Crystal & Space group & Functional & Result \\
\hline
Ag2VO3F & P21/c & r2SCAN & C44 26.0 GPa; C55 16.2 GPa; C66 15.3 GPa; C15 10.4 GPa; C25 5.8 GPa; C35 5.5 GPa \\
cubic cesium thallium molybdenum bromide Cs2TlMoBr6 & Fm-3m, cubic & r2SCAN+U+rVV10 & minimum Mo–Br interatomic distance 2.61 angstrom; minimum Tl–Br interatomic distance 3.08 angstrom; minimum Cs–Br interatomic distance 4.03 angstrom \\